InSn$_4$Bi [No. 12] was studied in r²SCAN+rVV10, where its unit cell volume (12 atoms) equals 331.7 Å³. Pb$_3$CoNb$_2$O$_9$ [No. 8] was studied in PBE+U, where its unit cell volume (30 atoms) equals 425.7 Å³. Within r2SCAN meta-GGA, OsIrB2 [P-6m2] is found to have a unit cell volume (Z = 1) of 41.96 Å³. Cu [Fm-3m] was studied in DFT (PBEsol), where its cell volume equals 45.74 Å³ and its number of atoms in the cell equals 4.